Crystal  Functional  Unit cell volume (Z = 1) [Å³]
parahopeite (Zn3(PO4)2·4H2O)  r2SCAN  229.5